Calculated properties

## sodium silver copper telluride Na₂AgCuTe₂ [P6̄m2]
HSE06 results
unit-cell volume: 154.2 Å³
number of atoms in the cell: 6

## copper aluminum silicide Cu₅Al₂Si [I4/mmm]
MACE-MPA-0 (machine-learned potential) results
unit-cell volume: 202.1 Å³
number of atoms in the cell: 16
volume per atom: 12.63 Å³

## Sc₂AsSb [R3̄m]
r2SCAN results
unit-cell volume (hexagonal axes): 275.4 Å³
number of formula units Z: 3
volume per atom: 22.95 Å³

## zirconium telluride ZrTe₂ [P3̄m1]
vdW-DF-cx results
unit-cell volume: 86.55 Å³
number of formula units Z: 1

## scandium telluride ScTe₂ [Immm]
PET-OMAD-S (machine-learned potential) results
unit-cell volume: 311.5 Å³
number of formula units Z: 4

## S [P3₁21]
r2SCAN+D3(BJ)-ATM results
unit-cell volume: 75.85 Å³
number of atoms in the cell: 3
volume per atom: 25.28 Å³

## ordered GaP₀.₅As₀.₅ [P3m1]
GFN1-xTB (tight binding) results
unit-cell volume: 278.5 Å³
number of atoms in the cell: 12

## KTaB₂O₆ [R3̄]
HSE06 results
unit-cell volume (hexagonal axes): 384.9 Å³
number of atoms in the cell: 30

## NdHI2 [R3m]
rVV10 results
remark: not the ground state
unit-cell volume (hexagonal axes, 12 atoms): 345.6 Å³

## InCdZn₂Ca₂Ba [R3m]
PET-OMAD-S (machine-learned potential) results
unit-cell volume (hexagonal axes): 600.5 Å³
number of formula units Z: 3

## CaRhSn3 [I4mm]
r2SCAN results
unit-cell volume (Z = 2): 249.4 Å³

## ordered Hg₀.₅Cd₀.₅S [P3m1]
PBEsol results
unit-cell volume: 100.7 Å³
number of atoms in the cell: 4

## Ti-Ta-W-Os compound Ti₂Ta₃WOs₄ [R3̄m]
PBE results
unit-cell volume (hexagonal axes, 30 atoms): 474.9 Å³

## TiHfN₂O [I4mm]
optB88-vdW+U results
unit-cell volume: 161.4 Å³
number of formula units Z: 2

## Tl₂K₄SCl₄ [P4/mnc]
r2SCAN+rVV10 results
unit-cell volume (22 atoms): 637.1 Å³

## lutetium oxide Lu₄O [Pm3̄m]
LDA results
unit-cell volume (5 atoms): 100.7 Å³

## indium gallium aluminum antimonide InGa₂AlSb₄ [Aem2]
PBEsol results
unit-cell volume: 964.9 Å³
number of formula units Z: 4

## holmium silver selenide HoAgSe₂ [I4₁/amd]
PBEsol results
unit-cell volume (Z = 4): 368.0 Å³

## nickel titanium sulfide NiTi₂S₄ [C2/m]
PBEsol results
unit-cell volume (Z = 2): 213.8 Å³

## defect chalcopyrite Al₂HgS₄
LDA results
unit-cell volume: 298.6 Å³
number of formula units Z: 2

## cadmium aluminum tin oxide CdAl₂SnO₆ [P6̄m2]
MACE-MPA-0 (machine-learned potential) results
unit-cell volume (10 atoms): 127.7 Å³
volume per atom: 12.77 Å³

## Li-Sc-Au-Al compound LiScAuAl [F4̄3m]
MS2 results
unit-cell volume: 262.0 Å³
number of formula units Z: 4

## cobalt vanadium silicide Co₂VSi₃ [P4̄m2]
HSE06 results
unit-cell volume: 76.21 Å³
number of formula units Z: 1
volume per atom: 12.70 Å³

## TiCu5 [Cmmm]
SevenNet-l3i5 (machine-learned potential) results
unit-cell volume (12 atoms): 151.2 Å³